EuCdGeS4 (Ama2) was studied in hybrid DFT (HSE06) (remark: in its own antiferromagnetic order), where its total magnetic moment per formula unit equals 0.00 μB.

Within hybrid DFT (HSE06), Mn2HfTeO8 (Cmmm) (remark: another spin order may be lower) is found to have a total magnetic moment per formula unit of 6.0 μB.

Li3BS3 (Pnma) was studied in DFT (r2SCAN), where its total magnetic moment per formula unit equals 0.00 μB.

Within DFT (r2SCAN), Ag2In2Te3Se (C2) is found to have a total magnetic moment per formula unit of 0.00 μB.